{"formula": "GaP", "xc": "PBEsol", "volume of the unit cell (8 atoms) [Å³]": 160.7}
{"formula": "TiTa4Fe5", "sg": "P4/mmm", "xc": "r2SCAN", "conventional cell volume (10 atoms) [Å³]": 141.3}
{"formula": "Y2GaInN4", "sg": "Cm", "xc": "PET-OMAD-S+D3(BJ) (machine-learned potential)", "unit cell volume [Å³]": 201.3, "number of formula units Z": 2}
{"formula": "Pt4Os", "sg": "I4/m", "xc": "PBEsol", "cell volume V (Z = 2) [Å³]": 147.5, "volume per atom [Å³]": 14.75}